Task: estimate the r2SCAN+U result for ZnNiZrO5 (space group P212121).
Answer: total magnetic moment 1.00 μB per formula unit

Task: estimate the vdW-DF3-opt2 result for tetragonal LaO (space group P4/nmm).
Answer: total magnetic moment 0.00 μB per formula unit

Q: What does HSE06+D3(BJ) give for VSb3Se8 (space group R-3m)?
A: The total magnetic moment is 2.00 μB per formula unit.

Q: What does r²SCAN give for tetragonal Ta₂WAu (space group P4/nmm)?
A: The total magnetic moment is 0.00 μB per formula unit.

Q: What does r2SCANh give for monoclinic MgSnAsP (space group Cc)?
A: The total magnetic moment is 0.00 μB per formula unit.

Task: estimate the r²SCAN result for B33 HfNi.
Answer: total magnetic moment 0.00 μB per formula unit

Task: estimate the r²SCAN result for monoclinic VCoRh (space group Cm).
Answer: total magnetic moment 0.61 μB per formula unit

Q: What does r²SCAN give for monoclinic Pd₂Pt₂In (space group C2/m)?
A: The total magnetic moment is 0.00 μB per formula unit.